First-principles data

With DFT-LDA, we obtain for ordered CaS$_{0.25}$Se$_{0.75}$ (P4/mmm) an energy of formation of -2.15 eV per atom.

With PET-OMat-S (machine-learned potential), we obtain for Mo2Ag2CoAl3 (P4mm) an energy of formation of 0.10 eV per atom.

With PET-OMat-S (machine-learned potential), we obtain for K$_2$ZrCu$_2$S$_4$ (C2/m) an energy of formation of -1.11 eV per atom.

With r²SCAN+rVV10, we obtain for LiNb$_6$Cl$_{19}$ (Pmma) an energy of formation of -1.70 eV per atom.

With r²SCAN+U, we obtain for a substitutionally disordered alloy of YAl$_{0.625}$Ti$_{0.375}$O$_3$ (Pnma) an energy of formation of -3.66 eV per atom.

With r²SCAN+rVV10, we obtain for C$_{17}$H$_{11}$FN$_4$O$_3$S$_2$ (P$\bar{1}$) an energy of formation of -0.08 eV per atom.

With DFT-LDA, we obtain for CaScAu2Ge2 (P-3m1) (remark: doubtful: it includes the strain energy of another functional's geometry) an energy of formation of -0.74 eV per atom.

With DFT-LDA, we obtain for HfTiMoCo (P4mm) an energy of formation of -0.26 eV per atom.

Calculations on Mg2SnSiAs4 (I-4) with r²SCAN+rVV10 yield an energy of formation of -0.40 eV per atom.

Calculations on Tl$_3$VBr$_7$ (C2) with r²SCAN+U+rVV10 yield an energy of formation of -0.87 eV per atom.

Calculations on Au$_7$In$_2$SnSb$_2$ (C2/m) with r²SCAN yield an energy of formation of -0.03 eV per atom.

With r²SCAN, we obtain for Ti$_6$Ni$_5$Pt (P$\bar{1}$) an energy of formation of -0.48 eV per atom.

Calculations on Rb$_2$CrO$_3$ (C2/c) with r²SCAN+U yield an energy of formation of -1.99 eV per atom.

With r²SCAN, we obtain for hexagonal WC (P-6m2) an energy of formation of -0.15 eV per atom. Experiment gives it a formation enthalpy of -37.7 kJ/mol, or -0.195 eV/atom (298 K).

With r²SCAN+U, we obtain for ZnSc$_2$CrO$_6$ (Pmc2$_1$) an energy of formation of -2.87 eV per atom.

With r²SCAN, we obtain for TaVPd$_6$ (P4/mmm) an energy of formation of -0.38 eV per atom.